HSE06+D3 run on Sr3Pb5TeBr14 in No. 44 finished: net moment per formula unit = 0.00 μB